- YPt2Ga3 [C2/m, No. 12]: r²SCAN Drude plasma frequency 3.64 eV, RMS Fermi velocity 4.66 ×10⁵ m/s, electrical resistivity times electron MFP 19.6 ×10⁻¹⁶ Ω m², smallest intraband plasma frequency 2.36 eV, maximum plasma frequency 5.15 eV, ρλ along the most favorable axis 10.6 ×10⁻¹⁶ Ω m²
- MnPd2Te2 [Ibam]: r²SCAN Drude plasma frequency 2.95 eV, RMS Fermi velocity 4.36 ×10⁵ m/s, electrical resistivity times electron MFP 26.8 ×10⁻¹⁶ Ω m², smallest intraband plasma frequency 1.96 eV, maximum plasma frequency 3.51 eV, ρλ along the most favorable axis 20.3 ×10⁻¹⁶ Ω m²
- La5PdIn4 [P4/mmm]: r²SCAN Drude plasma frequency 3.27 eV, RMS Fermi velocity 4.13 ×10⁵ m/s, electrical resistivity times electron MFP 21.7 ×10⁻¹⁶ Ω m², smallest intraband plasma frequency 2.65 eV, maximum plasma frequency 3.54 eV, ρλ along the most favorable axis 18.1 ×10⁻¹⁶ Ω m²
- Sc8CoNi2 [C2/m, No. 12]: r²SCAN Drude plasma frequency 1.79 eV, RMS Fermi velocity 1.69 ×10⁵ m/s, electrical resistivity times electron MFP 28.3 ×10⁻¹⁶ Ω m², smallest intraband plasma frequency 1.35 eV, maximum plasma frequency 2.22 eV, ρλ along the most favorable axis 18.7 ×10⁻¹⁶ Ω m²
- YTiGe [I4/mmm, No. 139]: r²SCAN Drude plasma frequency 2.58 eV, RMS Fermi velocity 3.43 ×10⁵ m/s, electrical resistivity times electron MFP 27.8 ×10⁻¹⁶ Ω m², smallest intraband plasma frequency 1.77 eV, maximum plasma frequency 2.91 eV, ρλ along the most favorable axis 21.9 ×10⁻¹⁶ Ω m²
- CaYZnIn [P4mm, No. 99]: r²SCAN Drude plasma frequency 4.35 eV, RMS Fermi velocity 6.59 ×10⁵ m/s, electrical resistivity times electron MFP 18.0 ×10⁻¹⁶ Ω m², smallest intraband plasma frequency 3.65 eV, maximum plasma frequency 4.66 eV, ρλ along the most favorable axis 15.8 ×10⁻¹⁶ Ω m²
- Cr2Fe3Al3 [Immm, No. 71]: r²SCAN Drude plasma frequency 2.33 eV, RMS Fermi velocity 2.22 ×10⁵ m/s, electrical resistivity times electron MFP 21.5 ×10⁻¹⁶ Ω m², smallest intraband plasma frequency 1.19 eV, maximum plasma frequency 3.04 eV, ρλ along the most favorable axis 12.7 ×10⁻¹⁶ Ω m²
- HoAu [Cmcm]: r²SCAN Drude plasma frequency 3.99 eV, RMS Fermi velocity 4.75 ×10⁵ m/s, electrical resistivity times electron MFP 15.7 ×10⁻¹⁶ Ω m², smallest intraband plasma frequency 3.74 eV, maximum plasma frequency 4.18 eV, ρλ along the most favorable axis 14.3 ×10⁻¹⁶ Ω m²
- Cs5Ce2Cl12 [C2/m, No. 12]: r2SCAN+U Drude plasma frequency 0.04 eV, RMS Fermi velocity 0.05 ×10⁵ m/s, smallest intraband plasma frequency 0.02 eV, maximum plasma frequency 0.06 eV, ρλ along the most favorable axis 684 ×10⁻¹⁶ Ω m², degree of spin polarization of the current 100 %
- YHfTiIr2 [I-4m2, No. 119]: r²SCAN Drude plasma frequency 3.00 eV, RMS Fermi velocity 2.86 ×10⁵ m/s, electrical resistivity times electron MFP 16.7 ×10⁻¹⁶ Ω m², smallest intraband plasma frequency 2.97 eV, maximum plasma frequency 3.06 eV, ρλ along the most favorable axis 16.6 ×10⁻¹⁶ Ω m²
- Zr5Rh6In [Immm, No. 71]: r²SCAN Drude plasma frequency 3.17 eV, RMS Fermi velocity 3.19 ×10⁵ m/s, electrical resistivity times electron MFP 17.0 ×10⁻¹⁶ Ω m², smallest intraband plasma frequency 2.49 eV, maximum plasma frequency 4.14 eV, ρλ along the most favorable axis 10.9 ×10⁻¹⁶ Ω m²
- La2Pd5Cu2Ag [P4/mbm, No. 127]: r²SCAN Drude plasma frequency 2.57 eV, RMS Fermi velocity 3.71 ×10⁵ m/s, electrical resistivity times electron MFP 30.3 ×10⁻¹⁶ Ω m², smallest intraband plasma frequency 2.24 eV, maximum plasma frequency 3.12 eV, ρλ along the most favorable axis 22.9 ×10⁻¹⁶ Ω m²
- Ti2Ir9Zn [P4/mmm]: r²SCAN Drude plasma frequency 5.01 eV, RMS Fermi velocity 3.66 ×10⁵ m/s, electrical resistivity times electron MFP 8.22 ×10⁻¹⁶ Ω m², smallest intraband plasma frequency 4.27 eV, maximum plasma frequency 5.34 eV, ρλ along the most favorable axis 7.31 ×10⁻¹⁶ Ω m²
- Ba2PdZn6 [P-3m1, No. 164]: r²SCAN Drude plasma frequency 4.26 eV, RMS Fermi velocity 5.28 ×10⁵ m/s, electrical resistivity times electron MFP 15.6 ×10⁻¹⁶ Ω m², smallest intraband plasma frequency 4.12 eV, maximum plasma frequency 4.51 eV, ρλ along the most favorable axis 13.6 ×10⁻¹⁶ Ω m²
- Ca2Ni4Ge3P [P-4m2, No. 115]: r²SCAN Drude plasma frequency 4.52 eV, RMS Fermi velocity 4.96 ×10⁵ m/s, electrical resistivity times electron MFP 12.6 ×10⁻¹⁶ Ω m², smallest intraband plasma frequency 2.32 eV, maximum plasma frequency 5.29 eV, ρλ along the most favorable axis 9.07 ×10⁻¹⁶ Ω m²
- GeTaS3 [Pnma, No. 62]: r2SCAN+rVV10 Drude plasma frequency 2.17 eV, RMS Fermi velocity 3.69 ×10⁵ m/s, electrical resistivity times electron MFP 41.9 ×10⁻¹⁶ Ω m², smallest intraband plasma frequency 0.49 eV, maximum plasma frequency 3.69 eV, ρλ along the most favorable axis 15.0 ×10⁻¹⁶ Ω m²